We ran DFT (r2SCAN) on WMo3B2 (Fmm2) and found that its volume of the conventional unit cell is 292.1 Å³, its number of formula units Z is 4 and its volume per atom is 12.17 Å³.

When FeCoSi (No. 164) is calculated with DFT (r2SCAN), the unit cell volume is 64.08 Å³, the number of atoms in the cell is 6 and the volume per atom is 10.68 Å³.

We ran DFT (r2SCAN) on Mg5CdS2Se4 (No. 1) and found that its conventional cell volume is 304.3 Å³ and its number of atoms in the cell is 12.

We ran DFT (PBEsol) on MgHfSb (No. 129) and found that its unit cell volume (6 atoms) is 133.5 Å³ and its volume per atom is 22.25 Å³.

When CeCl2F6 (No. 5) is calculated with r2SCAN+rVV10, the cell volume (18 atoms) is 325.8 Å³.

When B19 TiAu (No. 51) is calculated with DFT (PBEsol), the volume of the unit cell (Z = 2) is 65.05 Å³.

We ran PET-MAD-S 1.6 (machine-learned potential) on TaNb6C7 (No. 187) and found that its unit-cell volume (Z = 1) is 163.2 Å³.

We ran rev-vdW-DF2 on Sc2Ge2S5 (No. 164) and found that its unit cell volume (9 atoms) is 186.0 Å³.

We ran DFT (r2SCAN) on Zn12Sn5Si7N24 (No. 1) and found that its unit cell volume is 553.0 Å³ and its number of atoms in the cell is 48.

When Bi2GaO4Br (No. 125) is calculated with r2SCAN+rVV10, the unit cell volume (16 atoms) is 259.4 Å³.

When NbMoO5(OH) (Pc) is calculated with r2SCANh, the conventional cell volume (Z = 2) is 218.9 Å³ and the volume per atom is 12.16 Å³.

When SnGeTe2 (No. 43) is calculated with DFT (PBEsol), the volume of the unit cell is 925.4 Å³ and the number of atoms in the cell is 32.

We ran vdW-DF3-opt1 on Hf2Pb (No. 139) and found that its volume of the conventional unit cell is 132.0 Å³ and its number of atoms in the cell is 6.

We ran DFT (r2SCAN) on Y2MnOs3 (No. 194) and found that its conventional cell volume is 214.6 Å³, its number of atoms in the cell is 12 and its volume per atom is 17.88 Å³.

When MgZnInSn (No. 156) is calculated with SOGGA, the volume of the conventional unit cell (4 atoms) is 93.43 Å³ and the volume per atom is 23.36 Å³.

When LuNb2Al4 (No. 139) is calculated with LDA+U, the unit cell volume is 245.9 Å³ and the number of formula units Z is 2.

We ran DFT (r2SCAN) on CoPt (No. 12) and found that its unit cell volume is 106.3 Å³ and its number of formula units Z is 4.

We ran DFT (r2SCAN) on BaB3C2N (No. 38) and found that its volume of the conventional unit cell is 188.7 Å³ and its number of formula units Z is 2.

We ran r2SCAN+rVV10 on LiBaDyTe3 (No. 63) and found that its unit cell volume is 764.2 Å³, its number of atoms in the cell is 24 and its volume per atom is 31.84 Å³.

We ran DFT (PBE) on TiNbAlC (No. 164) and found that its cell volume is 115.4 Å³ and its number of formula units Z is 2.

When NbP2 (C2/m) is calculated with MACE-MPA-0 (machine-learned potential), the conventional cell volume (Z = 4) is 190.4 Å³ and the volume per atom is 15.86 Å³.

We ran optB88-vdW on LaHF2 (R3m) and found that its unit cell volume (hexagonal axes, 12 atoms) is 156.8 Å³.

When β-tin Si is calculated with DFT (PBEsol), the volume of the unit cell is 60.06 Å³ and the number of atoms in the cell is 4.

We ran SevenNet-l3i5 (machine-learned potential) on Cs2NaNiF6 (No. 225) and found that its volume of the conventional unit cell (Z = 4) is 680.1 Å³.